## PtRb [Cmcm, no. 63]
r2SCAN+rVV10 results
conventional cell volume (8 atoms): 263.2 Å³

## Sn4Pt3 [C2/m, no. 12]
DFT-PBEsol results
unit cell volume (14 atoms): 294.2 Å³
volume per atom: 21.02 Å³

## Al5GaInN7 [R3m, no. 160]
DFT-PBEsol results
conventional cell volume (hexagonal axes): 473.5 Å³
number of formula units Z: 3
volume per atom: 11.27 Å³

## CsC2 [I4/mmm, no. 139]
MS-PBEl results
unit-cell volume: 198.1 Å³
number of atoms in the cell: 6

## Ni(NH2SO3)2·4H2O [P-1]
r2SCAN+rVV10 results
unit cell volume: 235.7 Å³
number of atoms in the cell: 27

## CSi3 [P-6m2]
r2SCAN+SOC results
conventional cell volume: 118.5 Å³
number of formula units Z: 2
volume per atom: 14.82 Å³

## Sc2MnNiO6 [P21/c]
DFT-PBEsol results
cell volume V: 192.6 Å³
number of formula units Z: 2
volume per atom: 9.631 Å³

## ZnNaRb2F6 [Fm-3m, no. 225]
optPBE-vdW results
conventional cell volume (Z = 4): 626.9 Å³

## La3Ga5SnO14 [P321]
PET-OMAD-S (machine-learned potential) results
cell volume: 312.2 Å³
number of atoms in the cell: 23
volume per atom: 13.57 Å³

## IrTiHf2Si4 [Pm, no. 6]
PET-OMAD-S (machine-learned potential) results
cell volume: 122.8 Å³
number of formula units Z: 1

## AgSb2 [P-3m1, no. 164]
PET-MAD-S 1.6 (machine-learned potential) results
unit cell volume (Z = 1): 76.64 Å³
volume per atom: 25.55 Å³

## BeSb2 [P42/ncm]
r2SCAN+rVV10 results
volume of the unit cell (12 atoms): 324.6 Å³

## Cu7Co3Sb3 [P6_3, no. 173]
DFT-PBE results
volume of the conventional unit cell (26 atoms): 360.4 Å³

## Lu5ScIrO12 [P1]
DFT-HSE06 results
conventional cell volume (19 atoms): 239.4 Å³
volume per atom: 12.60 Å³

## NaCl-type neptunium monoantimonide
DFT-PBE results
unit cell volume (Z = 4): 244.6 Å³
volume per atom: 30.58 Å³

## Cs3ReO4 [I-42m]
DFT-PBEsol results
conventional cell volume (16 atoms): 373.9 Å³

## Ga2Al2La3 [Immm, no. 71]
SG4 results
cell volume: 364.2 Å³
number of formula units Z: 2

## LiZrCoSi [F-43m]
DFT-r2SCAN results
unit-cell volume: 209.6 Å³
number of atoms in the cell: 16
volume per atom: 13.10 Å³

## CaCo2O4 [Fd-3m]
DFT-r2SCAN results
cell volume V: 596.0 Å³
number of atoms in the cell: 56

## BiAg4Li8Sb3 [P-43m, no. 215]
DFT-PBEsol results
unit cell volume: 286.3 Å³
number of atoms in the cell: 16

## ZrTiN2 [Pmmn]
PET-OMat-S (machine-learned potential) results
unit cell volume: 87.58 Å³
number of atoms in the cell: 8
volume per atom: 10.95 Å³

## plumbic oxide [I4/m, no. 87]
DFT-PBEsol results
volume of the conventional unit cell: 426.4 Å³
number of formula units Z: 8

## Al4Cu2LaSi [Pmm2, no. 25]
DFT-r2SCAN results
unit-cell volume (Z = 1): 141.8 Å³

## CdI2-type silicon(IV) sulfide
r2SCAN+D3(BJ) results
volume of the unit cell: 54.32 Å³
number of formula units Z: 1
volume per atom: 18.11 Å³

## hafnon (hafnium(IV) silicate)
DFT-PBE results
volume of the conventional unit cell (Z = 4): 265.6 Å³

## PaCs2Se3 [Cmcm, no. 63]
DFT-r2SCAN results
cell volume V (Z = 4): 1016 Å³

## GaS [Pnnm]
DFT-PBEsol results
cell volume (Z = 4): 159.2 Å³
volume per atom: 19.90 Å³

## Hg3CrO6 [P-1]
r2SCAN+rVV10 results
unit-cell volume: 291.4 Å³
number of formula units Z: 2

## KCaFeRu3P4 [Pmm2]
DFT-r2SCAN results
unit cell volume: 178.1 Å³
number of formula units Z: 1

## defect chalcopyrite zinc gallium sulfide [I-4, no. 82]
SCAN results
cell volume (Z = 2): 291.2 Å³

## Bi3AlGa2 [P-3m1, no. 164]
PET-OMAD-S (machine-learned potential) results
conventional cell volume (Z = 1): 151.6 Å³

## MgGeZn2O4 [Pmm2, no. 25]
DFT-HSE06 results
volume of the unit cell: 107.9 Å³
number of atoms in the cell: 8